{"formula": "Mg₂Sn(111)/SnSb₂Te₄(0001) interface", "xc": "r²SCAN+rVV10", "work of separation [J/m²]": 0.46, "shortest distance across [Å]": 2.88, "interface dipole [eV]": -0.69}
{"formula": "C14H9F5N2O2", "sg": "P21", "xc": "r²SCAN+rVV10", "hole mass (along a) [m_e]": 6.2, "hole mass (along b) [m_e]": 40}
{"formula": "ScP₃O₉", "sg": "Cc", "xc": "DFT (r2SCAN)", "bulk modulus [GPa]": 47}
{"formula": "tetragonal Ruddlesden–Popper Ni₃La₄O₁₀", "xc": "hybrid DFT (HSE06)", "calculated band gap [eV]": 0.00}
{"formula": "SnCa₆Sr₆Si₅", "sg": "P-6", "case": "(0001) biaxial strain, ε = -1.5%", "xc": "DFT (r2SCAN)", "strain normal to the (0001) plane [%]": 0.824}
{"formula": "AgRh₂Si", "sg": "P4/mmm", "case": "gallium substituting for silicon (Ga_{Si}), 1/8 substitution", "xc": "HISS", "density of states within about 0.4 eV of the Fermi level [states/eV per atom]": 0.324}
{"formula": "Co₃SrGe₂", "sg": "P6₃/mmc", "xc": "DFT (r2SCAN)", "quadrupole coupling size (Ge) [MHz]": 12.0, "highest NQR line (Ge) [MHz]": 2.00}
{"formula": "chalcopyrite MgGeP₂", "case": "electrons as charge carriers", "xc": "HSE06 with spin–orbit coupling", "highest power factor over relaxation time (with a coefficient of at least 100 microvolt per K, 600 K) [×10¹⁰ W/(m K² s)]": 32}
{"formula": "Rh₂HfEu", "sg": "P4/mmm", "xc": "DFT (r2SCAN)", "electrons per atom (filled shells, Eu 5d)": 1.7, "band centre from the Fermi level (filled shells, Eu 5d) [eV]": -2.26, "electrons per atom (filled shells, Eu 4f)": 6.8, "band centre from the Fermi level (filled shells, Eu 4f) [eV]": -0.40, "electrons per atom (filled shells, Hf 5d)": 2.7, "band centre from the Fermi level (filled shells, Hf 5d) [eV]": -3.17}
{"formula": "BaGa2Cl8", "sg": "P2/c", "xc": "r²SCAN+rVV10", "field gradient Vzz (Ba) [×10²¹ V/m²]": 4.69, "field gradient's asymmetry (Ba)": 0.87, "quadrupole coupling size (Ba) [MHz]": 26.8, "highest NQR line (Ba) [MHz]": 15.0, "field gradient Vzz (Ga) [×10²¹ V/m²]": -1.35, "field gradient's asymmetry (Ga)": 1}
{"formula": "Ni₃Ge₂", "sg": "Pnma", "xc": "DFT (r2SCAN)", "absorption of a small sphere in water (400 to 700 nm) [μm²/μm³]": 21, "absorption of a small sphere in water (700 to 1350 nm) [μm²/μm³]": 4.7}
{"formula": "Nb₂ZnBa₃O₉", "sg": "P-3m1", "xc": "GW (G₀W₀@r²SCAN)", "calculated band gap [eV]": 4.67}
{"formula": "FeCaTl₂Cl₆", "sg": "P2₁/c", "xc": "r²SCAN+U+rVV10", "electrons per atom (filled shells, Tl 6s)": 2.0, "band centre from the valence band top (filled shells, Tl 6s) [eV]": -3.32, "electrons per atom (filled shells, Tl 6p)": 0.7, "electrons per atom (filled shells, Fe 3d)": 6.2, "band centre from the valence band top (filled shells, Fe 3d) [eV]": -3.53, "electrons per atom (filled shells, Cl 3p)": 5.6}
{"formula": "AuAm₂P₂O", "sg": "C2/m", "xc": "DFT (r2SCAN)", "magnetisation [T]": 1.20, "spin polarisation at Fermi level [%]": 83}
{"formula": "Bi₂SrBa₂", "sg": "Ibam", "xc": "r²SCAN+rVV10", "electron effective mass [electron masses]": 0.19}
{"formula": "BaNi2As4", "sg": "Fddd", "xc": "DFT (r2SCAN)", "interband ε2 (3 eV)": 11, "interband ε2 (5 eV)": 8.1}
{"formula": "Ga₅Mn₂Ti₄", "sg": "P2/m", "xc": "DFT (r2SCAN)", "elastic constant (C11) [GPa]": 210, "elastic constant (C12) [GPa]": 68.7, "elastic constant (C13) [GPa]": 60.9, "elastic constant (C22) [GPa]": 169, "elastic constant (C23) [GPa]": 74.9, "elastic constant (C33) [GPa]": 193}
{"formula": "ZnSeO₃", "sg": "Pbca", "case": "for T = 600 K", "xc": "DFT (r2SCAN)", "cubic forces at classical thermal displacements percent of harmonic": 22, "four phonon percent of heat carrying phonons scattering": 21, "tunnelling percent of conductivity": 38}
{"formula": "A-type La₂O₃", "case": "fluorine-vacancy pair (F_{O}–V_{O})", "xc": "DFT (r2SCAN)", "transition level above valence band (+3/+2) [eV]": 2.77, "transition level above valence band (+2/+1) [eV]": 3.45, "transition level above valence band (+1/-1) [eV]": 3.98, "transition level above valence band (-1/-2) [eV]": 4.14}
{"formula": "ZnLaC", "sg": "C2/m", "xc": "DFT (r2SCAN)", "states at the Fermi level [per eV per atom]": 0.76}
{"formula": "cinnabar-type HgSe", "sg": "P3221", "xc": "r²SCAN+rVV10", "nearest neighbours (Hg–Se) [Å]": 2.52}
{"formula": "MoRhGaO₆", "sg": "P4₂nm", "xc": "DFT (r2SCAN)", "field gradient Vzz (Ga) [×10²¹ V/m²]": 1.10, "field gradient's asymmetry (Ga)": 0.10, "quadrupole coupling size (Ga) [MHz]": 4.54, "highest NQR line (Ga) [MHz]": 2.27, "field gradient Vzz (Rh) [×10²¹ V/m²]": 2.39, "field gradient's asymmetry (Rh)": 0.10}
{"formula": "Fm-3m Pd(100) on F-43m CdSe(100)", "xc": "r²SCAN+rVV10", "remark": "this method failed a lab check: work of separation", "work of separation [J/m²]": 2.46}
{"formula": "CdCl₂(0001)/Ba₅Ta₄O₁₅(0001) heterointerface", "xc": "r²SCAN+rVV10 with HSE06 band edges", "valence offset (film less substrate) [eV]": -2.82, "conduction offset (film less substrate) [eV]": -2.31}